compound, symmetry, functional, result
rhombohedral chromium ruthenium aluminum germanide CrRu15AlGe15, #146, r2SCAN, "unit-cell volume (hexagonal axes, 96 atoms) 1370 Å³"
LaRu2Si2B, P4/mmm, PET-OMat-S (machine-learned potential), volume of the unit cell 94.19 Å³; number of formula units Z 1